r2SCAN+U gives CsV(SO4)2 [R-3] a density-of-states mass of conduction electrons of 4.1 m_0, an effective density of states in the conduction band at room temperature of 2.1e+20 cm⁻³, an energy separation to the next conduction band of the same spin of 2.02 eV, an energy distance to the bottom of the conduction band of opposite spin of 1.29 eV, an effective hole mass of 5.7 m_0 and a density of states effective mass of holes of 8.8 m_0.

HSE06 predicts that dimolybdenum carbide [P-31m] has an atomic volume of 12.2 Å³/atom.

r²SCAN gives a neutral Sn-site vacancy in Sn2La9Mg [P4/mmm] (24-atom host supercell) (remark: doubtful: the average over energy may be far from the value at the Fermi level itself, and can even change the other way) a N(E) within ~0.4 eV of EF of 1.351 states/eV per atom.

PBEsol predicts that ZnFeLa2O6 [R-3] has an atomic volume of 11.4 Å³/atom.